CsK2At3 (P-3m1), (10-10) surface, 18.1 Å film by r²SCAN+rVV10 => surface ionization potential 4.52 eV
Ba2SrGa2As4 (C2/m), evaluated at temperature T = 600 K by r²SCAN+rVV10 => third-order anharmonic force in classically sampled thermal configurations as a percent of the harmonic force 30, % of heat-carrying phonon scattering from 4ph processes 10, coherence contribution to lattice thermal conductivity in percent 15
BaLaBi2Se6 (P21/c) by r²SCAN+rVV10 => convex hull distance ΔE_hull 0.0 meV atom⁻¹, atomisation energy per atom 4.12 eV atom⁻¹, mass density 6.77 g/cm³, formation energy per atom including spin-orbit coupling -1.297 eV atom⁻¹
TiRu2Ge (Fm-3m), +3.6% shear, axes [110] and [001] by LAK => calculated VBM–CBM gap 0.00 eV
Ba3MgGeN4 (Pnna) by r2SCAN => Ba RMS displacement per axis at 0 K 0.039 angstrom, Mg RMS displacement per axis at 0 K 0.051 angstrom, Ge RMS displacement per axis at 0 K 0.037 angstrom, N RMS displacement per axis at 0 K 0.062 angstrom
TaSi4GeC4 (Cm) by PBEsol => incompressibility 177 GPa
SrYAuTe3 (Cmcm) by r²SCAN+rVV10 => occupied Te 5p band center relative to the valence band maximum -2.77 eV
Zr3V2Zn (P4/mmm) by PET-OMAD-S (machine-learned potential) (remark: not the ground state) => wavenumber of the lowest-lying optical phonon at the Brillouin zone centre (negative if imaginary) 69.47 cm-1
LiCa3RuO6 (R-3c) by r²SCAN + spin-orbit coupling => magnetocrystalline anisotropy constant -0.15 MJ/m³, magnetocrystalline energy -0.12 meV per magnetic atom
HfTa3Si2(0 1 0) surface (Cmmm) by r2SCAN => specific surface energy 2.96 J m⁻²
Rh6Ir2Cu (C2/m) by r2SCAN => real dielectric function ε1(633 nm) -34, optical dielectric constant (imaginary part, 633 nm) 34
Sr2Sn3 (Immm) by r2SCAN => (ρλ)_max (worst transport axis) 128 ×10⁻¹⁶ Ω m²
RhGeTe (P21) by HSE06 => calculated VBM–CBM gap 0.42 eV
BaSrZnGe (F-43m) by r2SCAN => volume 30.9 Å3/atom
Y2GeSe (I41/amd) by r²SCAN+rVV10 => elastic modulus c11 191 GPa, elastic modulus c12 21.9 GPa, elastic modulus c13 21.9 GPa, elastic modulus c33 168 GPa, elastic modulus c44 37.2 GPa, elastic modulus c66 41.6 GPa
double perovskite NaBa2IO6 by HSE06 => calculated VBM–CBM gap 4.39 eV